Simulation summary

Crystal & Space group & Functional & Result \\
\hline
monoclinic Ag$_{2}$ZnIn$_{2}$S$_{5}$ & Cm, #8 & r2SCAN+rVV10 & shear modulus of elasticity 17 GPa; tensile modulus 47 GPa \\
KHg(CN)2I & Cmcm & r2SCAN+rVV10 & shear modulus of elasticity 7.5 GPa; tensile modulus 19.8 GPa; lateral contraction ratio ν 0.32; mass density 4.15 g/cm³; bulk modulus 18.8 GPa; universal anisotropy index A^U 1.0 \\